Q: What does SCAN give for tetragonal Au$_4$TaMg$_3$ (P4/mmm)?
A: The unit cell volume (8 atoms) is 133.9 Å³ and the volume per atom is 16.74 Å³.

Q: What does DFT (r2SCAN) give for monoclinic RhNiKS$_3$ (P2$_1$/m)?
A: The cell volume V is 241.2 Å³ and the number of atoms in the cell is 12.

Q: What does r2SCAN-L give for trigonal SnInSb (P3m1)?
A: The unit cell volume is 89.05 Å³ and the number of atoms in the cell is 3.

Task: estimate the SevenNet-0 (machine-learned potential) result for rhombohedral LuLaCdSiO$_6$ (R3).
Answer: unit-cell volume (hexagonal axes, Z = 3) 369.3 Å³